Sc₂RuSi₂ (P4/mbm) was studied in r2SCAN, where its DOS at the Fermi level equals 0.46 per eV per atom.
Within r2SCAN+rVV10, CdI (P3̄m1) is found to have a distance to the convex hull of 57 meV per atom, an atomisation energy per atom of 1.87 eV atom⁻¹, a density of 5.36 g/cm^3 and a SOC-corrected formation energy of -0.463 eV atom⁻¹.